formula	symmetry	system	theory	result
Mg4Au intermetallic	P213, cubic	-	r2SCAN	formation energy from the elements -0.32 eV per atom
anti-Ruddlesden–Popper As2Ca4O	-	+1% [001] uniaxial strain	MACE-MPA-0 (machine-learned potential)	elastic strain energy 0.610 meV per atom; tension-positive uniaxial stress 0.834 GPa
cesium niobium chloride (CsNbCl3)	P63/mmc, hexagonal	-	r2SCAN	crystallographic density D_x 3.88 g/cm3; energy relative to competing phases 81 meV per atom; energy of cohesion 3.95 eV per atom
rock salt CHf	Fm-3m, cubic	-	PBE	DOS near E_F (about ±0.4 eV) 0.148 states/eV per atom; intraband plasma frequency ω_p (isotropic average) 3.546 eV; ⟨ρλ⟩ (orientational average) 27.36 10⁻¹⁶ Ω m²